compound	symmetry	method	result
Ag1 B2 Ba2 O6	C2/m	DFT-r2SCAN	elastic tensor component C$_{44}$ 30.2 GPa; elastic tensor component C$_{55}$ 23.8 GPa; elastic tensor component C$_{66}$ 15.5 GPa; elastic tensor component C$_{15}$ 4.9 GPa; elastic tensor component C$_{25}$ 1.9 GPa; elastic tensor component C$_{35}$ 6.1 GPa
Ba3BiAs	P21/c	r2SCAN+rVV10	elastic tensor component C$_{44}$ 19.0 GPa; elastic tensor component C$_{55}$ 8.8 GPa; elastic tensor component C$_{66}$ 15.2 GPa; elastic tensor component C$_{15}$ -2.6 GPa; elastic tensor component C$_{25}$ -0.1 GPa; elastic tensor component C$_{35}$ -8.1 GPa
As4 Hf1 Ni2 Pd2 Ti2	Pm	DFT-r2SCAN	elastic tensor component C$_{44}$ 69.7 GPa; elastic tensor component C$_{55}$ 51.4 GPa; elastic tensor component C$_{66}$ 71.0 GPa; elastic tensor component C$_{15}$ 1.0 GPa; elastic tensor component C$_{25}$ 3.0 GPa; elastic tensor component C$_{35}$ 2.8 GPa
Pt1 Y1	Cmcm	DFT-r2SCAN	elastic tensor component C$_{44}$ 48.5 GPa; elastic tensor component C$_{55}$ 43.5 GPa; elastic tensor component C$_{66}$ 29.7 GPa
Sc2PdSn2	C2/m	DFT-r2SCAN	elastic tensor component C$_{11}$ 141 GPa; elastic tensor component C$_{12}$ 66.9 GPa; elastic tensor component C$_{13}$ 55.4 GPa; elastic tensor component C$_{22}$ 130 GPa; elastic tensor component C$_{23}$ 80.9 GPa; elastic tensor component C$_{33}$ 129 GPa
C$_{18}$H$_{12}$Br$_2$	P2$_1$/c	r2SCAN+rVV10	elastic tensor component C$_{44}$ 10.0 GPa; elastic tensor component C$_{55}$ 8.0 GPa; elastic tensor component C$_{66}$ 11.2 GPa; elastic tensor component C$_{15}$ -1.1 GPa; elastic tensor component C$_{25}$ 4.5 GPa; elastic tensor component C$_{35}$ -1.9 GPa
N1 Si1 Zr3	Cmcm	DFT-r2SCAN	elastic tensor component C$_{44}$ 96.3 GPa; elastic tensor component C$_{55}$ 128 GPa; elastic tensor component C$_{66}$ 140 GPa
N1 Pd1 Y3	Cmcm	DFT-r2SCAN	elastic tensor component C$_{44}$ 1.7 GPa; elastic tensor component C$_{55}$ 54.7 GPa; elastic tensor component C$_{66}$ 37.9 GPa